formula; space group; system; method; result
orthorhombic AuAlTe2; Ibam, no. 72; temperature: 300, carriers: electrons, doping: 19; AMSET in r2SCAN with spin-orbit coupling; "mobility of electrons at 300 K by AMSET 696 cm²/(V s); Seebeck coefficient with 10¹⁹ electrons per cm³ at 300 K by AMSET -166 μV/K; peak power factor with electrons at 300 K by AMSET 11.9 μW/(cm K²)"
rhombohedral TlIn(BO3)2; R-3, no. 148; temperature: 300, carriers: electrons, doping: 19; AMSET in r2SCAN with spin-orbit coupling; "mobility of electrons at 300 K by AMSET 34 cm²/(V s); Seebeck coefficient with 10¹⁹ electrons per cm³ at 300 K by AMSET -181 μV/K; peak power factor with electrons at 300 K by AMSET 3.5 μW/(cm K²)"
Ga9As7S2Cl2; Imm2; temperature: 300, bands: hse06, carriers: electrons, doping: 19; AMSET (r2SCAN's bands fitted to HSE06's, with spin-orbit coupling); "mobility of electrons at 300 K by AMSET 603 cm²/(V s); mobility of electrons at 300 K by AMSET along the second-best axis 626 cm²/(V s); share of polar phonons in the pure crystal's scattering of electrons at 300 K 95 %; rate at which polar phonons scatter electrons in the pure crystal at 300 K 18.5 per ps; mobility with 10¹⁹ electrons per cm³ at 300 K by AMSET 412 cm²/(V s); conductivity with 10¹⁹ electrons per cm³ at 300 K by AMSET 660 S/cm"
Li2Hg2Te3; Imm2; temperature: 300, carriers: electrons, doping: 19; AMSET in r2SCAN with spin-orbit coupling; "mobility of electrons at 300 K by AMSET 289 cm²/(V s); Seebeck coefficient with 10¹⁹ electrons per cm³ at 300 K by AMSET -78 μV/K; peak power factor with electrons at 300 K by AMSET 4.9 μW/(cm K²)"